DFT results

* C14H18O7 in P21: r2SCAN+rVV10 E_hull 223 meV atom⁻¹, E_coh per atom 4.74 eV/atom, theoretical density 1.46 g/cm^3
* MgZr2O5 (magnesium zirconium oxide) in Cmcm: rigid-ion Morse (force field) GH 68.67 GPa, aggregate Young's modulus Y (VRH) 180.4 GPa, Poisson's ratio νH in the Hill approximation 0.314, longitudinal sound velocity vl (polycrystalline) 7.665 km s⁻¹, polycrystalline transverse sound velocity 3.992 km s⁻¹, Debye temperature ΘD from the average sound velocity 554.3 K
* intermetallic MnPd10(001) surface in C2/m, film thickness 11.8 Å: r2SCAN (remark: doubtful) γ_surf 1.83 J m-2
* PdPt7Bi2As2 (palladium platinum bismuth arsenide) in I4/mmm: r2SCAN shortest Pt–As bond length 2.42 angstrom, shortest Pd–Pt bond length 2.79 angstrom, shortest Pt–Bi bond length 2.80 angstrom
* CrRhP in Pnma: r2SCAN elastic stiffness C11 272 GPa, elastic stiffness C12 122 GPa, elastic stiffness C13 110 GPa, elastic stiffness C22 276 GPa, elastic stiffness C23 144 GPa, elastic stiffness C33 335 GPa
* ScB12(100) [Fm-3m]/4H SiC(11-20): r2SCAN+rVV10 minimum atom–atom distance between film and substrate 1.58 angstrom, interface dipole potential -0.0745 eV
* zinc-blende ZnSe in F-43m, N on Se's site next to N on Se's site: HSE06 (remark: the host may rearrange around N_Se–N_Se(+2)) E(2+/3+) - E_VBM 0.33 eV, E_CBM - E(2+/3+) 2.09 eV, E(2-/2+) - E_VBM 0.94 eV, E_CBM - E(2-/2+) 1.48 eV
* LiCdPTe4 in I-4: PBEsol (remark: without LO-TO splitting) top zone-centre optical mode 353 cm^-1